First-principles data

formula & symmetry & method & result \\
\hline
α-MoB2 & P6/mmm & DFT (LDA) & depth of absorption at 30.4 nm by TDDFT 10.1 nm; depth of absorption at 58.4 nm by TDDFT 6.3 nm; reflectance at 30.4 nm by TDDFT 2.05 %; reflectance at 58.4 nm by TDDFT 34.3 % \\
elpasolite Cs2LiCeCl6 & - & DFT (LDA) & depth of absorption at 30.4 nm by TDDFT 99.0 nm; depth of absorption at 58.4 nm by TDDFT 11.8 nm; reflectance at 30.4 nm by TDDFT 0.46 %; reflectance at 58.4 nm by TDDFT 7.5 %; depth of absorption at 30.4 nm over that at 58.4 nm 8.4 \\